- a-Ge–Si–Te (22 at.% Ge, 25 at.% Si and 53 at.% Te): r2SCAN+rVV10 (remark: a learned potential made the glass; this method failed its lab check; its conductivities tend to be low) Allen-Feldman thermal conductivity (100 K) 0.127 W/(m K), Allen-Feldman thermal conductivity (150 K) 0.133 W/(m K), Allen-Feldman thermal conductivity (200 K) 0.136 W/(m K), Allen-Feldman thermal conductivity (250 K) 0.137 W/(m K), Allen-Feldman thermal conductivity (400 K) 0.139 W/(m K), Allen-Feldman thermal conductivity (500 K) 0.139 W/(m K)
- amorphous Hf53La38Zr9 oxide: r2SCAN+rVV10 (remark: a learned potential made the glass; this method failed its lab check; its conductivities tend to be low) Allen-Feldman thermal conductivity (100 K) 0.413 W/(m K), Allen-Feldman thermal conductivity (150 K) 0.557 W/(m K), Allen-Feldman thermal conductivity (200 K) 0.661 W/(m K), Allen-Feldman thermal conductivity (250 K) 0.733 W/(m K), Allen-Feldman thermal conductivity (400 K) 0.844 W/(m K), Allen-Feldman thermal conductivity (500 K) 0.877 W/(m K)
- amorphous hafnium silicon oxide (Hf₀.₇₆Si₀.₂₄O₂): r2SCAN+rVV10 (remark: a learned potential made the glass; this method failed its lab check; its conductivities tend to be low) Allen-Feldman thermal conductivity (600 K) 0.845 W/(m K)
- a-Hf-Si-Zr-O-N (cation ratio Hf:Si:Zr = 72:19:9, N/(N+O) = 0.5): r2SCAN+rVV10 (remark: a learned potential made the glass; this method failed its lab check; its conductivities tend to be low) Allen-Feldman thermal conductivity (100 K) 0.368 W/(m K), Allen-Feldman thermal conductivity (150 K) 0.504 W/(m K), Allen-Feldman thermal conductivity (200 K) 0.612 W/(m K), Allen-Feldman thermal conductivity (250 K) 0.695 W/(m K), Allen-Feldman thermal conductivity (400 K) 0.836 W/(m K), Allen-Feldman thermal conductivity (500 K) 0.882 W/(m K)
- amorphous silicon aluminum tellurium oxide (Si/(Si+Al+Te) = 0.1, Al/(Si+Al+Te) = 0.07): r2SCAN+rVV10 (remark: a learned potential made the glass; this method failed its lab check; its conductivities tend to be low) Allen-Feldman thermal conductivity (600 K) 0.602 W/(m K)
- a-Hf-Y-O-N (cation ratio Hf:Y = 62:38, N/(N+O) = 0.41): r2SCAN+rVV10 (remark: a learned potential made the glass; this method failed its lab check; its conductivities tend to be low) Allen-Feldman thermal conductivity (600 K) 0.874 W/(m K)
- amorphous Zr33Hf27Y21Ti19 oxide: r2SCAN+rVV10 (remark: a learned potential made the glass; this method failed its lab check; its conductivities tend to be low) Allen-Feldman thermal conductivity (100 K) 0.434 W/(m K), Allen-Feldman thermal conductivity (150 K) 0.619 W/(m K), Allen-Feldman thermal conductivity (200 K) 0.756 W/(m K), Allen-Feldman thermal conductivity (250 K) 0.853 W/(m K), Allen-Feldman thermal conductivity (400 K) 1.01 W/(m K), Allen-Feldman thermal conductivity (500 K) 1.05 W/(m K)
- amorphous aluminum yttrium oxide (Al₀.₅₃Y₀.₄₇O₁.₅): r2SCAN+rVV10 (remark: a learned potential made the glass; this method failed its lab check; its conductivities tend to be low) Allen-Feldman thermal conductivity (100 K) 0.450 W/(m K), Allen-Feldman thermal conductivity (150 K) 0.647 W/(m K), Allen-Feldman thermal conductivity (200 K) 0.791 W/(m K), Allen-Feldman thermal conductivity (250 K) 0.893 W/(m K), Allen-Feldman thermal conductivity (400 K) 1.06 W/(m K), Allen-Feldman thermal conductivity (500 K) 1.11 W/(m K)
- a-Sb–Te–S (15 at.% Sb, 65 at.% Te and 20 at.% S): r2SCAN+rVV10 (remark: a learned potential made the glass; this method failed its lab check; its conductivities tend to be low) Allen-Feldman thermal conductivity (600 K) 0.148 W/(m K)
- a-TaZrHfOx (Ta:Zr:Hf = 39:38:23): r2SCAN+rVV10 (remark: a learned potential made the glass; this method failed its lab check; its conductivities tend to be low) Allen-Feldman thermal conductivity (600 K) 0.992 W/(m K)
- amorphous lanthanum silicon oxide (Si/(La+Si) = 0.12): r2SCAN+rVV10 (remark: a learned potential made the glass; this method failed its lab check; its conductivities tend to be low) Allen-Feldman thermal conductivity (100 K) 0.424 W/(m K), Allen-Feldman thermal conductivity (150 K) 0.545 W/(m K), Allen-Feldman thermal conductivity (200 K) 0.620 W/(m K), Allen-Feldman thermal conductivity (250 K) 0.669 W/(m K), Allen-Feldman thermal conductivity (400 K) 0.738 W/(m K), Allen-Feldman thermal conductivity (500 K) 0.757 W/(m K)
- a-Si₀.₄₆₁B₀.₂₅₈C₀.₂₈₁:H (11 at.% H, density 2.275 g/cm³): r2SCAN+rVV10 (remark: a learned potential made the glass; this method failed its lab check; its conductivities tend to be low) Allen-Feldman thermal conductivity (100 K) 0.382 W/(m K), Allen-Feldman thermal conductivity (150 K) 0.567 W/(m K), Allen-Feldman thermal conductivity (200 K) 0.693 W/(m K), Allen-Feldman thermal conductivity (250 K) 0.778 W/(m K), Allen-Feldman thermal conductivity (400 K) 0.908 W/(m K), Allen-Feldman thermal conductivity (500 K) 0.947 W/(m K)
- a-HfLuOx (Hf:Lu = 50:50): r2SCAN+rVV10 (remark: a learned potential made the glass; this method failed its lab check; its conductivities tend to be low) Allen-Feldman thermal conductivity (600 K) 0.864 W/(m K)
- a-SiYKCaOx (Si:Y:K:Ca = 52:29:13:6): r2SCAN+rVV10 (remark: a learned potential made the glass; this method failed its lab check; its conductivities tend to be low) Allen-Feldman thermal conductivity (600 K) 0.767 W/(m K)
- a-SiBC (atomic ratio Si:B:C = 54:34:12, density 2.315 g/cm³): r2SCAN+rVV10 (remark: a learned potential made the glass; this method failed its lab check; its conductivities tend to be low) Allen-Feldman thermal conductivity (600 K) 0.900 W/(m K)
- a-Al-Hf-O-N (cation ratio Al:Hf = 57:43, N/(N+O) = 0.5): r2SCAN+rVV10 (remark: a learned potential made the glass; this method failed its lab check; its conductivities tend to be low) Allen-Feldman thermal conductivity (600 K) 1.02 W/(m K)